Al₂HfSe₅ (C2/m, No. 12)
functional: r2SCAN+rVV10
average volume per atom: 25.1 A^3/atom

Ni₂O₁₅V₈ (C2/c, No. 15), transition: Curie
functional: DFT (r2SCAN)
energy cost of spin disorder: 70 meV per spin
fraction of the local moment magnitude retained in the spin-disordered state: 95 %
pressure change on spin disordering: 0.2 GPa

triclinic La₂O₉W₂, vanadium replacing W, Wyckoff 2i, x = 0.34, y = 0.35, z = 0.8, growth conditions giving the defect its lowest formation energy
functional: r2SCAN with HSE06 band edges
formation energy in the 0 charge state with the Fermi level at the valence band maximum: 1.70 eV
formation energy in the -1 charge state with the Fermi level at the valence band maximum: 3.08 eV
formation energy in the -2 charge state with the Fermi level at the valence band maximum: 6.68 eV

AuSn (P6/mmm, No. 191), superlattice with a 3 + 3 repeat
functional: DFT (r2SCAN)
electronic DOS in a window of about ±0.4 eV centered on the Fermi energy: 0.424 states/eV per atom

Se₃V₂ (P3̄1c, No. 163)
functional: MS1
net magnetic moment μ: 0.80 μ_B/atom

Ge₂Rh₃Ti (P6₃/mmc, No. 194)
functional: DFT (r2SCAN)
ε_2^inter(0.5 eV): 23
ε_2^inter(0.75 eV): 25
ε_2^inter(1 eV): 29
ε_2^inter(1.25 eV): 25
ε_2^inter(1.5 eV): 21
ε_2^inter(2 eV): 27

GeLi₂O₅V (P4/nmm, No. 129)
functional: r2SCAN+U
average spin moment per V atom including induced moments: 1 μ_B

F₆SiV (R3̄, No. 148)
functional: r2SCAN+SOC
μ_orb of V (spins ∥ c): -0.028 μ_B
orbital contribution to the V magnetic moment with spins oriented along the a axis: -0.028 μ_B

MgS₁₋ₓTeₓ (x = 0.6875)/ZnₓMg₁₋ₓTe (x = 0.6875) heterojunction, (001) orientation, at the in-plane lattice constant of MgS₀.₃₁₂₅Te₀.₆₈₇₅
functional: HSE06+SOC
conduction band offset ΔE_c (positive if lower in MgS₀.₃₁₂₅Te₀.₆₈₇₅): -0.0249 eV
valence band offset ΔE_v (positive if lower in Zn₀.₆₈₇₅Mg₀.₃₁₂₅Te): -0.521 eV
computed band gap of MgS₀.₃₁₂₅Te₀.₆₈₇₅: 2.74 eV
computed band gap of Zn₀.₆₈₇₅Mg₀.₃₁₂₅Te: 2.20 eV

CdZn4O5 (I4/mmm), +2% biaxial strain in the (001) plane, other dimensions held
functional: hybrid DFT (HSE06)
computed energy gap: 1.42 eV

Ru₅Sc₄Sn (P4/mmm, No. 123)
functional: DFT (r2SCAN)
ε′(633 nm): 6.3
dielectric loss factor ε″ at 633 nm wavelength: 9.4

YNiPdIn (F-43m)
functional: DFT (r2SCAN)
density of states at the Fermi level: 0.55 per eV per atom